DFT (PBE) gives trigonal AlGa₂P₃ [P3m1, No. 156] (remark: doubtful) a mean electron mass of 0.40 m_e.